Q: What does HSE give for Sr2MnPdO6 (#166)?
A: The sizes of the largest moments within atomic spheres (Mn) is 2.61 μB.

Q: What does r2SCAN+rVV10 give for Tl4SnTe3 (#140) (remark: has imaginary modes; may be too low, without LO-TO splitting)?
A: The highest phonon frequency is 117 cm-1.

Task: estimate the HSE result for K3Na2LiTeO6 (Cc).
Answer: calculated band gap 4.2 eV

Task: estimate the r²SCAN result for La2Pd4GaP3 (P-4m2).
Answer: plasma frequency 3.98 eV, rms Fermi velocity 5.32 ×10⁵ m/s, resistivity times mean free path 17.2 ×10⁻¹⁶ Ω m², lowest plasma frequency 3.19 eV, highest plasma frequency 4.32 eV and resistivity times mean free path along best axis 14.7 ×10⁻¹⁶ Ω m²

Q: What does r2SCAN+rVV10 give for the ZrC(100) (Fm-3m)/Ag2O(100) (Pn-3m) interface?
A: The shortest distance across is 2.08 Å.

Q: What does HSE give for ordered Ta0.5Nb0.5Co2 (#187) (remark: doubtful: it includes the strain energy of another functional's geometry)?
A: The energy relative to the P63mc order is 0.028 meV/atom.

Q: What does r²SCAN give for ScRhIrIn (#216)?
A: The unscreened plasma energy of free electrons is 3.06 eV, the lowest plasmon is 13.51 eV, the plasmonic quality −ε1/ε2 at 633 nm is 0.19, the sunlight absorbed by an opaque piece is 44 %, the daylight through a 10 nm film is 31 % and the mean interband ε2 from 800 to 2500 nm is 45.

Task: estimate the r2SCAN+D3(BJ) result for a (001) slab of spodumene (LiAlSi2O6) (thickness t = 4.9 Å).
Answer: surface energy 1.8 J/m²

Task: estimate the r²SCAN result for FePd6Ag (#123).
Answer: log moment slope with log volume 0.25 and hydrostatic bulk modulus 170 GPa

Task: estimate the r²SCAN result for the O(1s) photoemission peak of pre-perovskite PbTiO3 (#87) (reference: IrO2, in space group 136).
Answer: binding energy from the valence band top 528.00 eV, binding energy shift -2.00 eV, initial state part of the shift -3.02 eV and screening part of the shift 1.02 eV

Task: estimate the r²SCAN result for ScHfP2 (#141) (remark: metallic, and in good metals electrons carry most of the heat).
Answer: electronic thermal conductivity by Wiedemann Franz at 300 K 38 W/(m K), bulk over shear modulus 1.51, longitudinal sound speed 6.06 km/s, transverse sound speed 3.59 km/s, mean sound speed 3.98 km/s, Debye temperature 451 K and minimum lattice thermal conductivity 1.1 W/(m K)

Q: What does r2SCAN+rVV10 give for the Ca2ZnN2(001) (I4/mmm)/BiOI(001) (P4/nmm) interface?
A: The work of separation is 0.50 J/m² and the shortest distance across is 3.33 Å.

Q: What does TM give for FeCoRuGe (#156) ((3+3) SL) (remark: doubtful: it includes the strain energy of another functional's geometry)?
A: The formation energy is -0.3 eV per atom.

Q: What does r²SCAN give for Hg3MgZn3Se7 (#1)?
A: The mean electron effective mass is 0.08 electron masses.

Q: What does r2SCAN+rVV10 with HSE06 band edges give for P42/mnm GeO2(110) on F-43m CdSe(110)?
A: The valence offset (film less substrate) is -2.13 eV and the conduction offset (film less substrate) is 0.23 eV.

Q: What does r²SCAN give for Zr4C3O (Cmmm)?
A: The formation energy is -1.5 eV per atom.